Within DFT-r2SCAN, the manganese zinc germanide Mn₂Zn₆Ge (C2/m) is found to have an energy above the ground-state hull of 55 meV/atom, a cohesive energy of 2.16 eV per atom, a N(E_F) of 0.30 per eV per atom, a Sommerfeld constant without mass enhancement of 6.39 mJ/(mol K²) and a density ρ of 7.42 g/cm³.
Na2Ag3Zn (R-3m) was studied in DFT-r2SCAN, where its energy above the ground-state hull equals 0.0 meV/atom, its cohesive energy equals 2.12 eV per atom, its N(E_F) equals 0.27 per eV per atom, its Sommerfeld constant without mass enhancement equals 3.78 mJ/(mol K²) and its density ρ equals 6.05 g/cm³.
the strontium gold germanide SrAu₂Ge₂ (P4/nmm) was studied in DFT-r2SCAN, where its energy above the ground-state hull equals 0.0 meV/atom, its cohesive energy equals 3.79 eV per atom, its N(E_F) equals 0.35 per eV per atom, its Sommerfeld constant without mass enhancement equals 4.20 mJ/(mol K²), its density ρ equals 9.68 g/cm³ and its SOC-corrected formation energy equals -0.529 eV per atom. In experiments on SrAu2Ge2 (ThCr2Si2 type, I4/mmm), the density is 9.89 g/cm³ (X-ray density, X-ray diffraction).
intermetallic Hf₂CoPd (C2/m) was studied in DFT-r2SCAN, where its energy above the ground-state hull equals 18 meV/atom, its cohesive energy equals 5.92 eV per atom, its N(E_F) equals 0.44 per eV per atom, its Sommerfeld constant without mass enhancement equals 4.12 mJ/(mol K²), its density ρ equals 12.72 g/cm³ and its SOC-corrected formation energy equals -0.536 eV per atom.